Calculated properties

Calculations on MgFeF4 [Cmmm] with r2SCAN+U yield a bulk modulus B of 109 GPa.
Calculations on BiIn2Se4 [P4/nnc] with DFT-HSE06 yield a computed minimum direct band gap of 2.46 eV, a computed band gap in the presence of spin-orbit coupling of 1.79 eV and a computed direct gap Eg,dir with spin-orbit coupling included of 2.02 eV.